Simulation summary

matlockite-type strontium fluoride chloride in P4/nmm, No. 129 was studied in r2SCAN0, where its volume of the unit cell (6 atoms) equals 117.6 Å³.
Nb$_2$AuC in R3m, No. 160 was studied in HSE12s, where its volume of the unit cell (hexagonal axes, 12 atoms) equals 177.1 Å³.
Within PBEsol, PdAu3Cu2Sn8 in Pm is found to have a volume of the unit cell of 305.4 Å³ and a number of formula units Z of 1.
Cs$_2$Ag$_3$In in Pmma, No. 51 was studied in r2SCAN, where its volume of the unit cell (12 atoms) equals 386.6 Å³.